VSi2 [Cmcm] | HSE06 hybrid DFT | lowest optical phonon at the zone centre (negative if imaginary): 145.0 cm⁻¹
YAgF4 [P4/mmm] | DFT (PBEsol) | lowest optical phonon at the zone centre (negative if imaginary): 81.29 cm⁻¹ | mean electronic relative permittivity: 2.771 | onset of strong absorption (10 per μm): 5.619 eV | reflectance at 589 nm: 6.656 % | refractive index at 589 nm: 1.695 | extinction coefficient at 589 nm: 0.000
AgGaSe2 (silver gallium selenide) [#115], under uniaxial strain of +0.8% in the [110] direction | DFT (PBEsol) | lowest optical phonon at the zone centre (negative if imaginary): 38.87 cm⁻¹ | mean lattice thermal conductivity at 300 K: 1.802 W/(m K) | lattice thermal conductivity across the c axis at 300 K: 2.025 W/(m K) | lattice thermal conductivity along the c axis at 300 K: 1.354 W/(m K) | mean lattice thermal conductivity at 300 K with a single isotope of each element: 1.810 W/(m K) [observed: unstrained AgGaSe2 (I-42d): thermal conductivity 1.1 W/(m K) (single crystal, in the basal plane), thermal conductivity 1 W/(m K) (single crystal, along c); unstrained AgGaSe2 (chalcopyrite, I-42d): thermal conductivity 0.011 W/(cm K) (single crystal)]
V4CrFe [#123], biaxial ε∥ = -1%, (001) plane | PET-OMAD-S (machine-learned potential) | lowest optical phonon at the zone centre (negative if imaginary): 118.4 cm⁻¹
ordered CdSe0.6Te0.4 [#44], ε_biax = +1.6% in the (010) plane, all other strains zero | PET-OMAD-S+D3(BJ) (machine-learned potential) | lowest optical phonon at the zone centre (negative if imaginary): 27.71 cm⁻¹
W2GeC [P63/mmc] | DFT (PBEsol) | lowest optical phonon at the zone centre (negative if imaginary): 56.22 cm⁻¹
InGa2AlAs4 [#38], under uniaxial strain of -3% in the [100] direction, other dimensions fixed | HSE06 hybrid DFT | lowest optical phonon at the zone centre (negative if imaginary): 48.03 cm⁻¹
Co2PdPt5 [#139], under uniaxial strain of +2.4% in the [001] direction, other dimensions fixed | MACE-MPA-0 (machine-learned potential) | lowest optical phonon at the zone centre (negative if imaginary): 43.53 cm⁻¹
orthorhombic barium disilicide, under uniaxial strain of +1.5% in the [001] direction | r2SCAN meta-GGA | lowest optical phonon at the zone centre (negative if imaginary): 53.76 cm⁻¹
CdSnZn2Te4 [#12], biaxial ε∥ = +2%, (010) plane | DFT (PBEsol) | lowest optical phonon at the zone centre (negative if imaginary): 12.30 cm⁻¹
Ti2InC [P63/mmc], -1.5% uniaxial strain along [0001] | HSE06 hybrid DFT | lowest optical phonon at the zone centre (negative if imaginary): 71.63 cm⁻¹
BaCu2O2 [#141] | HSE06 hybrid DFT | lowest optical phonon at the zone centre (negative if imaginary): 59.34 cm⁻¹
2H-niobium disulfide | r2SCAN+D3(BJ) | lowest optical phonon at the zone centre (negative if imaginary): 34.03 cm⁻¹
wurtzite gallium arsenide [#186], biaxial ε∥ = -3%, (11-20) plane | Tersoff (force field) | lowest optical phonon at the zone centre (negative if imaginary): 98.90 cm⁻¹
ZrCu2Zn [#225] | HSE06 hybrid DFT | lowest optical phonon at the zone centre (negative if imaginary): 137.2 cm⁻¹
vanadium dioxide(R), at 2.5 gigapascals | DFT (PBEsol) | lowest optical phonon at the zone centre (negative if imaginary): -237.3 cm⁻¹
hexagonal diamond silicon [#194], biaxial ε∥ = -1%, (11-20) plane | DFT (PBEsol) | lowest optical phonon at the zone centre (negative if imaginary): 87.16 cm⁻¹
KAgO2 [#12] | r2SCAN meta-GGA | lowest optical phonon at the zone centre (negative if imaginary): 106.0 cm⁻¹
AgTlGeH6 [P312] | SevenNet-l3i5 (machine-learned potential) | lowest optical phonon at the zone centre (negative if imaginary): -96.55 cm⁻¹
ordered W1.5Mo0.5Ru [#65], same cell size and shape as Nb3MoRu2 | PET-OMAD-S (machine-learned potential) | lowest optical phonon at the zone centre (negative if imaginary): -57.81 cm⁻¹
NbVRh6 [#187] | MACE-MPA-0 (machine-learned potential) | lowest optical phonon at the zone centre (negative if imaginary): 92.96 cm⁻¹
InAl4As2Sb3 [#8] | PET-OMAD-S+D3(BJ) (machine-learned potential) | lowest optical phonon at the zone centre (negative if imaginary): 38.34 cm⁻¹
Mg2PbS3 [#164] | DFT (PBEsol) | lowest optical phonon at the zone centre (negative if imaginary): 73.20 cm⁻¹ | mean electronic relative permittivity: 7.907 | long-wavelength refractive index (mean over directions): 2.812
ordered Sc0.2Ga0.8N [#87] | r2SCAN+D3(BJ)-ATM | lowest optical phonon at the zone centre (negative if imaginary): 61.72 cm⁻¹ | mean electronic relative permittivity: 7.793 | long-wavelength refractive index (mean over directions): 2.792 | birefringence (extraordinary less ordinary index): -0.004
Ta4Pd [I4/mmm] | HSE06 hybrid DFT | lowest optical phonon at the zone centre (negative if imaginary): 88.50 cm⁻¹
Zr2N2Te [P63/mmc], +2% biaxial strain in the (0001) plane, other dimensions held | PET-MAD-S 1.6 (machine-learned potential) | lowest optical phonon at the zone centre (negative if imaginary): 59.68 cm⁻¹
ZrPdAgSn [#216] | HSE12s | lowest optical phonon at the zone centre (negative if imaginary): 97.00 cm⁻¹
Sc2AlN3 [#139], at 1.5 gigapascals | PET-MAD-S 1.6+D3(BJ) (machine-learned potential) | lowest optical phonon at the zone centre (negative if imaginary): 138.8 cm⁻¹
ordered Hg0.25Zn0.75Te [#160] | DFT (PBEsol) | lowest optical phonon at the zone centre (negative if imaginary): 22.34 cm⁻¹
MgHgS2 [Pmc21] | PET-OMAD-S (machine-learned potential) | lowest optical phonon at the zone centre (negative if imaginary): 21.20 cm⁻¹ | mean lattice thermal conductivity at 300 K: 1.428 W/(m K) | mean lattice thermal conductivity at 300 K with a single isotope of each element: 1.444 W/(m K)
TaZnAl2 [P4/mmm] | DFT (PBEsol) | lowest optical phonon at the zone centre (negative if imaginary): 138.0 cm⁻¹ | resistivity from phonons at 300 K (in the basal plane): 13.54 μΩ cm | resistivity from phonons at 300 K (along c): 12.44 μΩ cm | electron-phonon coupling constant λ: 0.407 | electrons' mean free path at 300 K: 8.558 nm
GaScIn2N4 [#8], biaxial ε∥ = -1%, (100) plane | HSE06 hybrid DFT | lowest optical phonon at the zone centre (negative if imaginary): 114.7 cm⁻¹